Computed values

compound, space group, functional, result
In4Te7Cl2, "P2/m, No. 10", r2SCAN+rVV10, conventional cell volume 442.3 Å³; number of formula units Z 1
Bi2PdO4, "P4/ncc, No. 130", r2SCAN meta-GGA, unit cell volume (Z = 4) 445.5 Å³
PtAg5, "P4/mmm, No. 123", DFT (PBEsol), conventional cell volume (Z = 1) 97.73 Å³
ErFe2Co6As5, Pmmn, DFT (PBE), unit-cell volume (Z = 2) 386.1 Å³
K3MnO3, "P21/c, No. 14", r2SCAN+U, volume of the conventional unit cell 506.0 Å³; number of formula units Z 4
ScTiRh2, "P4/mmm, No. 123", DFT (PBEsol), cell volume V (4 atoms) 61.51 Å³
NaAlSiS4, "I-4, No. 82", r2SCAN meta-GGA, unit-cell volume (14 atoms) 338.4 Å³
anti-Ruddlesden-Popper Sr4Sb2O, "I4/mmm, No. 139", vdW-DF2, unit-cell volume (Z = 2) 453.3 Å³
CaYMgNbO6, P21, r2SCAN meta-GGA, unit cell volume (20 atoms) 235.6 Å³; volume per atom 11.78 Å³
PtPdGe2, Pmc21, PET-OMat-S (machine-learned potential), cell volume (8 atoms) 134.0 Å³
Ba2TiSnO6, "Fm-3m, No. 225", LAK, conventional cell volume 550.8 Å³; number of atoms in the cell 40
Zr2PdAs3, "P-4m2, No. 115", BEEF-vdW, volume of the unit cell 115.8 Å³; number of formula units Z 1